Calculated properties

When FrSnP [P6<sub>3</sub>mc, No. 186] is calculated with hybrid DFT (HSE06), the theoretical smallest direct gap is 0.76 eV, the theoretical energy gap including spin-orbit interaction is 0.70 eV and the theoretical smallest direct gap including spin–orbit coupling (SOC) is 0.75 eV.